DFT (PBEsol) predicts that Ni4Cd3Si3 (space group Pm) has a cell volume of 144.8 Å³ and a number of atoms in the cell of 10.

r2SCAN meta-GGA gives Bi₂CuNbO₆ (space group No. 14) a cell volume of 278.8 Å³, a number of atoms in the cell of 20 and a volume per atom of 13.94 Å³.

r2SCAN+rVV10 gives Co₃TlInO₈ (space group No. 8) a cell volume of 274.9 Å³ and a number of formula units Z of 2.

vdW-DF3-opt2 predicts that V2Pt3 (space group I4/mmm) has a cell volume (Z = 2) of 142.5 Å³.

DFT (PBEsol) gives Y3ScO6 (space group R-3) a cell volume (hexagonal axes, Z = 6) of 832.5 Å³.

DFT (PBE) gives ordered Hf₀.₇₅Ti₀.₂₅N (space group No. 221) a cell volume of 89.90 Å³, a number of atoms in the cell of 8 and a volume per atom of 11.24 Å³.

rev-vdW-DF2 gives Ge2Ti2Te5 (space group P-3m1) a cell volume of 232.8 Å³ and a number of atoms in the cell of 9.

DFT (PBEsol) predicts that CaNaO2 (space group P4/mmm) has a cell volume of 53.34 Å³ and a number of formula units Z of 1.

DFT (PBEsol) gives Sc₂YAlN₄ (space group No. 8) a cell volume (16 atoms) of 182.2 Å³.

AM05 gives Ni₂HfGe₂ (space group No. 139) a cell volume of 142.8 Å³ and a number of atoms in the cell of 10.

SevenNet-l3i5+D3(BJ) (machine-learned potential) predicts that SnO2 (space group P3121) has a cell volume of 145.9 Å³, a number of formula units Z of 3 and a volume per atom of 16.22 Å³.

B3LYP predicts that CeCu₂Si₂ (space group No. 139) has a cell volume of 175.0 Å³ and a number of formula units Z of 2.

DFT (PBE) gives marcasite-type osmium diphosphide a cell volume of 90.17 Å³ and a number of formula units Z of 2.

r2SCAN meta-GGA predicts that Nb₆Pt₇ (space group No. 166) has a cell volume (hexagonal axes, Z = 3) of 649.6 Å³.

optB88-vdW gives α-trimagnesium dibismuthide (space group No. 164) a cell volume (5 atoms) of 141.6 Å³ and a volume per atom of 28.33 Å³.

DFT-LDA predicts that LiZrRhSn (space group No. 216) has a cell volume (16 atoms) of 255.3 Å³ and a volume per atom of 15.96 Å³.

r2SCAN meta-GGA predicts that Y2Rh3PdPb2 (space group P-4m2) has a cell volume (8 atoms) of 152.6 Å³.

DFT (PBEsol) gives Ba3LaO4 (space group C2/m) a cell volume of 309.2 Å³ and a number of formula units Z of 2.

r2SCAN+D3(BJ)-ATM gives SrRu₂SiP (space group No. 107) a cell volume (Z = 2) of 176.9 Å³ and a volume per atom of 17.69 Å³.

r2SCAN+U predicts that Rb8Mo3O12(AsO4) (space group P-1) has a cell volume of 1136 Å³ and a number of atoms in the cell of 56.

r2SCAN meta-GGA predicts that SiB₄S₄ (space group No. 82) has a cell volume (Z = 2) of 239.4 Å³ and a volume per atom of 13.30 Å³.

PET-OMat-S (machine-learned potential) gives Ti6TeSe (space group Pm-3) a cell volume of 134.4 Å³, a number of formula units Z of 1 and a volume per atom of 16.80 Å³.

DFT (PBE) gives NbW₃C₄ (space group No. 44) a cell volume of 172.6 Å³ and a number of formula units Z of 2.

r2SCAN meta-GGA gives ZrPtP₂Cl₂ (space group No. 10) a cell volume (Z = 1) of 124.8 Å³ and a volume per atom of 20.81 Å³.

r2SCAN+rVV10 predicts that Bi2SiO5 (space group Cmc21) has a cell volume of 439.0 Å³ and a number of atoms in the cell of 32.

r2SCAN+U gives Ra2FeGeO6 (space group Pmc21) a cell volume of 331.6 Å³ and a number of atoms in the cell of 20.

r2SCAN meta-GGA gives Mg₁₉C₃N₇S₂I (space group No. 194) a cell volume of 943.4 Å³, a number of formula units Z of 2 and a volume per atom of 14.74 Å³.

LAK gives Y₆Al₂O (space group No. 225) a cell volume (36 atoms) of 904.7 Å³ and a volume per atom of 25.13 Å³.

DFT (PBEsol) gives ZrTiAs2 (space group P-3m1) a cell volume of 146.6 Å³, a number of formula units Z of 2 and a volume per atom of 18.32 Å³.

PET-OMat-S (machine-learned potential) predicts that NiO (space group Fm-3m) (remark: not the ground state) has a cell volume of 75.45 Å³ and a number of atoms in the cell of 8.

SG4 predicts that Ca4O2TeSe (space group Amm2) has a cell volume (Z = 2) of 354.0 Å³ and a volume per atom of 22.12 Å³.

r2SCAN+rVV10 gives orthorhombic perovskite NaOsO₃ a cell volume of 213.8 Å³ and a number of formula units Z of 4.